With r²SCAN, we obtain for Pt$_{2}$RhSn$_{3}$Sr$_{3}$ (P-62m) a formation energy per atom of -0.83 eV per atom.
With PET-OMat-S (machine-learned potential), we obtain for Ga$_{6}$InN$_{3}$PSb$_{3}$ (Cm) a formation energy per atom of 0.00 eV per atom.
With r²SCAN, we obtain for BaNi2Si (Pmmn) a formation energy per atom of -0.48 eV per atom.
Calculations on Pb$_{2}$S$_{3}$Sn (Pmmn) with r²SCAN yield a formation energy per atom of -0.60 eV per atom.
With SOGGA, we obtain for AsBa$_{2}$LaO$_{6}$ (Fm-3m) a formation energy per atom of -2.63 eV per atom.
Calculations on AlGeNd (I4$_{1}$md) with RPBE yield a formation energy per atom of -0.66 eV per atom.
With HSE06, we obtain for GaIn$_{2}$PtZr$_{4}$ (I4/mmm) a formation energy per atom of -0.60 eV per atom.
Calculations on AlCuSTe (I2$_{1}$2$_{1}$2$_{1}$) with r²SCAN+rVV10 yield a formation energy per atom of -0.61 eV per atom.
Calculations on CoMnO2 (Pna21) with r²SCAN+U yield a formation energy per atom of -1.60 eV per atom.
With HSE06, we obtain for C$_{6}$MoSi$_{4}$Ta (P3m1) a formation energy per atom of 0.06 eV per atom.
With PBEsol, we obtain for AlCrFe$_{2}$ (F-43m) (remark: doubtful) a formation energy per atom of -0.06 eV per atom.
Calculations on C$_{3}$Si$_{3}$Sn$_{2}$ (Pm) with LDA yield a formation energy per atom of 0.39 eV per atom.
Calculations on FeSnIrO6 (P-31c) with r²SCAN+U yield a formation energy per atom of -1.34 eV per atom.
With r²SCAN, we obtain for Ni$_{2}$B (dinickel boride) (Pnma) a formation energy per atom of -0.26 eV per atom. In the lab, Ni2B (tetragonal, I4/mcm) shows a formation enthalpy of -63.8 kJ/mol (298 K).
With r²SCAN, we obtain for Si3SnO6 (R-3m) a formation energy per atom of -1.53 eV per atom.
Calculations on MgNiCu2 (P4/mmm) with r²SCAN yield a formation energy per atom of -0.06 eV per atom.